Calculated properties

We ran r²SCAN on Y7Ir2Te2 (Imm2, orthorhombic) and found that its calculated band gap with spin-orbit coupling is 0.00 eV. When Y3PtAl3Sn2 (P-62m, hexagonal) is calculated with r²SCAN, the calculated band gap with spin-orbit coupling is 0.00 eV. We ran HSE06 on a random solid solution of Al0.892Ga0.108P (F-43m, cubic) and found that its calculated band gap with spin-orbit coupling is 2.26 eV and its calculated gap bowing is 0.07 eV. When LaPd2Sb2 (CaBe2Ge2 type) is measured, the band gap is 0 eV (a metal, no gap). We ran r²SCAN on LaPd2Sb2 (I4/mmm, tetragonal) and found that its calculated band gap with spin-orbit coupling is 0.00 eV. When La2BiSb (R-3m, rhombohedral) is calculated with HSE06, the calculated band gap with spin-orbit coupling is 0.00 eV. When HfZrFeCo (F-43m, cubic) is calculated with r²SCAN, the calculated band gap with spin-orbit coupling is 0.00 eV. We ran r²SCAN+rVV10 on Sn3Te2S2 (C2/m, monoclinic) and found that its calculated band gap with spin-orbit coupling is 0.00 eV. When RuIr3 (Pm-3m) is calculated with r²SCAN, the calculated band gap with spin-orbit coupling is 0.00 eV. We ran HSE06 on a random solid solution of MoS1.5Te0.5 (P6_3/mmc, hexagonal) and found that its calculated band gap with spin-orbit coupling is 1.42 eV, its least direct gap at the points calculated is 2.51 eV and its calculated gap bowing is 0.02 eV. We ran r²SCAN on Sr3Ag2Au4 (C2/m, monoclinic) and found that its calculated band gap with spin-orbit coupling is 0.00 eV. When Sn2TeSe3 (Pmn21) is calculated with r²SCAN+rVV10, the calculated band gap with spin-orbit coupling is 0.00 eV. We ran r²SCAN on Ti3MoPt (Cmcm, orthorhombic) and found that its calculated band gap with spin-orbit coupling is 0.00 eV.